First-principles data

[DFT (r2SCAN)] K2SrNpF8 [#47]: magnetic moment = 0.25 μB/atom
[DFT (r2SCAN)] Li4NpO5 [I4/m]: shear modulus G = 59.0 GPa, Young's modulus = 146 GPa, Poisson's ratio = 0.23, crystal density = 5.86 g/cm³, bulk modulus B = 89.8 GPa, universal elastic anisotropy index = 0.54
[HSE06 + SOC] InP1−xSbx (x = 0.4375)–InxAl1−xSb (x = 0.125) heterointerface, pseudomorphic on In0.125Al0.875Sb(001): conduction band offset of In0.125Al0.875Sb with respect to InP0.5625Sb0.4375 = 1.04 eV, valence band offset of InP0.5625Sb0.4375 with respect to In0.125Al0.875Sb = -0.0111 eV, computed band gap of InP0.5625Sb0.4375 = 0.455 eV, computed band gap of In0.125Al0.875Sb = 1.49 eV
[DFT (r2SCAN)] NiCu3 [#194]: electronic DOS at the Fermi energy = 0.47 per eV per atom
[DFT (r2SCAN)] Ag6MgF12 [#148]: F_vib(50 K) = 36 meV per atom, F_vib(100 K) = 32 meV per atom, F_vib(200 K) = 14 meV per atom, F_vib(298 K) = -15 meV per atom, F_vib(600 K) = -144 meV per atom, F_vib(1000 K) = -374 meV per atom
[DFT (r2SCAN)] Ti3TaN4 [#221], temperature: 600 K: Λ_median of heat-carrying phonons = 27 nm, median vg of heat-carrying phonons = 3.8 km/s, median relaxation time τ of the heat carriers = 8.2 ps
[DFT (r2SCAN)] Ti4MoFe3 [#123]: resistivity–mean free path product along the worst axis = 31.3 ×10⁻¹⁶ Ω m²
[r²SCAN + SOC] ordered K0.5Na0.5InCl4 [#82]: valence-band spin splitting = 0.00 meV, conduction-electron spin splitting = 0.00 meV
[r²SCAN+rVV10] RaBrCl(210) [#62] (remark: perhaps lowered by a distortion): E_surf = 0.34 J/m2
[DFT (r2SCAN)] Pd2Pt3In2 [C2/m]: number of 4d electrons per palladium atom in filled states = 9.4, band center ε_4d − EF of occupied Pd states = -2.76 eV, number of 5d electrons per platinum atom in filled states = 9.1, band center ε_5d − EF of occupied Pt states = -3.05 eV, number of 5s electrons per indium atom in filled states = 1.1, band center ε_5s − EF of occupied In states = -6.81 eV
[DFT (r2SCAN)] Ca2Pd5Sn3 [#36]: resistivity–mean free path product along the worst axis = 57.6 ×10⁻¹⁶ Ω m²
[N12] ordered W0.75Mo0.25Ta2 [#71], at 16 GPa: volume = 15.9 Å3/atom
[DFT (r2SCAN)] Ge3Pb4C5 [#156]: crystal density = 8.533 g/cm³, mean NN distance = 2.155 Å, a = 3.128 Å, c-axis lattice parameter = 25.42 Å, Pb-site bond distance averaged over the first neighbor shell = 2.813 Å
[DFT (r2SCAN)] SrRh2PdGa4 [R-3m]: unscreened intraband plasma energy = 4.46 eV, smallest principal Drude plasma energy ħω_p = 1.97 eV, position of the lowest plasmon resonance = 13.55 eV, plasmonic FOM (−Re ε/Im ε) at 633 nm = 0.47, solar energy absorption of an opaque layer = 40 %, T_vis of a 10 nm film = 38 %
[r²SCAN+U] Sr3Fe2O6 [#167]: ΔHf = -2.49 eV atom⁻¹ [observed: Sr3Fe2O6 (I4/mmm): formation enthalpy = -684.6 kcal/mol, or -2.699 eV/atom (298 K)]
[r²SCAN+rVV10] Rb2SnTe5 [#140]: shear modulus G = 11.9 GPa, Young's modulus = 29.9 GPa, Poisson's ratio = 0.25, crystal density = 5.28 g/cm³, bulk modulus B = 19.6 GPa, universal elastic anisotropy index = 0.40 [observed: Rb2SnTe5 (tetragonal): density = 5.31 g/cm³ (X-ray density)]
[DFT (r2SCAN)] Hf4ZrN5 [I4/m]: F adsorption energy (r2SCAN) = -2.801 eV
[DFT (r2SCAN)] La3NiAg [#12]: average atomic basin volume of lanthanum from Bader analysis = 27.7 Å^3, average atomic basin volume of nickel from Bader analysis = 23.9 Å^3, average atomic basin volume of silver from Bader analysis = 31.4 Å^3
[DFT (r2SCAN)] Sr2Ca5Sn3N2 [Cmmm]: number of 5s electrons per tin atom in filled states = 1.7, band center ε_5s − EF of occupied Sn states = -7.17 eV, number of 5p electrons per tin atom in filled states = 3.8, band center ε_5p − EF of occupied Sn states = -1.78 eV, number of 2p electrons per nitrogen atom in filled states = 4.9, band center ε_2p − EF of occupied N states = -2.08 eV
[DFT (r2SCAN)] SrCu5P2 [#71]: plasma frequency ωp = 4.55 eV, Fermi-surface rms average of vF = 6.39 ×10⁵ m/s, ρ0λ product = 15.6 ×10⁻¹⁶ Ω m², minimum plasma frequency = 4.30 eV, maximum plasma frequency = 4.95 eV, electrical resistivity times electron mean free path (ρ·λ) for transport along the best axis = 13.7 ×10⁻¹⁶ Ω m²
[DFT (r2SCAN)] gamma-phase Ni2Zn11: plasma frequency ωp = 4.56 eV, Fermi-surface rms average of vF = 10.4 ×10⁵ m/s, ρ0λ product = 25.8 ×10⁻¹⁶ Ω m²
[PET-MAD-S 1.6 (machine-learned potential)] RbCl2F [#123], ε = +1% along [100], all other strain components zero: lowest zone-centre optic mode frequency (negative when imaginary) = 65.05 cm-1
[DFT (r2SCAN)] CePS [Pnma]: crystal density = 5.04 g/cm³
[r²SCAN with HSE06 band edges] CoAsS [Pmn21], P on S's site: acceptor ionization energy (-/0) = 0.01 eV, trap depth Ec − Et (-/0) = 0.80 eV